Calculated properties

crystal	symmetry	theory	result
Y$_2$Zr$_3$Ta$_2$C$_6$	R$\bar{3}$m	r2SCAN meta-GGA	G 53 GPa; Young's modulus of elasticity 143 GPa
Ca$_2$Al$_2$Ge$_3$	C2/m	r2SCAN meta-GGA	G 34.4 GPa; Young's modulus of elasticity 85.6 GPa; ν 0.25; volumetric mass density 3.68 g/cm³; B 55.7 GPa; universal anisotropy 0.35
Ag$_2$InGaO$_4$	C2/m	r2SCAN meta-GGA	G 39 GPa; Young's modulus of elasticity 106 GPa
NbRuRhSn	I-4m2	r2SCAN meta-GGA	G 79.2 GPa; Young's modulus of elasticity 213 GPa; ν 0.34; volumetric mass density 10.7 g/cm³; B 224 GPa; universal anisotropy 0.81
La5RuSi2	Pbam	r2SCAN meta-GGA	G 25.0 GPa; Young's modulus of elasticity 64.9 GPa; ν 0.30; volumetric mass density 6.19 g/cm³; B 52.5 GPa; universal anisotropy 0.25
CsAuCl$_3$	Pm$\bar{3}$m	r2SCAN meta-GGA	G 16 GPa; Young's modulus of elasticity 44 GPa
W2TeSe3	P-6m2	r2SCAN+rVV10	G 33 GPa; Young's modulus of elasticity 80 GPa
SrCo$_2$O$_4$	P2$_1$/m	r2SCAN+U	G 87.6 GPa; Young's modulus of elasticity 224 GPa; ν 0.28; volumetric mass density 5.79 g/cm³; B 168 GPa; universal anisotropy 0.81